Calculated properties

Co₂Si(001) (Pnma)/ZrW₂(111) (Fd3̄m) interface
functional: r2SCAN+rVV10
work of separation per unit area: 5.74 J/m^2
minimum atom–atom distance between film and substrate: 2.39 Å
contact potential difference: -0.36 eV

GaF₃(011̄2) (R3̄c)/InGaN₂(010) (Pmc2₁) [wurtzite (10-10)] interface
functional: r2SCAN+rVV10
work of separation per unit area: 1.40 J/m^2
minimum atom–atom distance between film and substrate: 1.88 Å
interface dipole potential: 2.33 eV

Al₃Sc(111) coating on LiYF₄(101)
functional: r2SCAN+rVV10
remark: this method failed a lab check: a work of adhesion's change between two substrates
interface separation energy: 0.55 J/m^2
adhesion energy Wad (capped at twice the metal's surface energy): 0.55 J/m^2
wetting angle: 129 deg

Bi₂SiO₅(100) (Cmc2₁)/SrTiO₃(100) (Pm3̄m) interface, lattice match 2
functional: r2SCAN+rVV10
work of separation per unit area: 1.77 J/m^2
minimum atom–atom distance between film and substrate: 1.94 Å

ZnS(110) (F4̄3m)/SrV₂O₆(101) (Pnma) interface
functional: r2SCAN+rVV10
work of separation per unit area: 0.716 J/m^2
minimum atom–atom distance between film and substrate: 1.99 Å
interface dipole potential: 1.46 eV

Fm-3m NaBr(100) on I-4 ZnIn2Se4(100)
functional: r2SCAN+rVV10
work of separation per unit area: 0.163 J/m^2
minimum atom–atom distance between film and substrate: 3.11 Å
interface dipole potential: -0.0410 eV

Cmcm ZrSi2(021) on Fm-3m TaN(100)
functional: r2SCAN+rVV10
work of separation per unit area: 2.03 J/m^2
minimum atom–atom distance between film and substrate: 2.07 Å
contact potential difference: 1.82 eV

GeF₂(100) (P2₁2₁2₁)/ZrO₂(001) (P4₂/nmc) interface
functional: r2SCAN+rVV10
work of separation per unit area: 1.13 J/m^2
minimum atom–atom distance between film and substrate: 1.89 Å
interface dipole potential: 0.31 eV

Pt(100) (Fm3̄m)/Sc₅Ge₃(101̄0) (P6₃/mcm) interface
functional: r2SCAN+rVV10
work of separation per unit area: 5.14 J/m^2
minimum atom–atom distance between film and substrate: 2.44 Å
contact potential difference: 2.65 eV

VIr₃(100) (Pm3̄m)/LaSe(100) (Fm3̄m) interface
functional: r2SCAN+rVV10
work of separation per unit area: 2.84 J/m^2
minimum atom–atom distance between film and substrate: 2.69 Å
contact potential difference: 2.84 eV

WC(101̄0) (P6̄m2)/RhSi(100) (P2₁3) interface
functional: r2SCAN+rVV10
work of separation per unit area: 3.49 J/m^2
minimum atom–atom distance between film and substrate: 1.96 Å
contact potential difference: 0.755 eV

Zn(0001) coating on Hf-ended SrHfO₃(010)
functional: r2SCAN+rVV10
remark: this method failed a lab check: a work of adhesion's change between two substrates
interface separation energy: 0.81 J/m^2
adhesion energy Wad (capped at twice the metal's surface energy): 0.81 J/m^2
wetting angle: 66 deg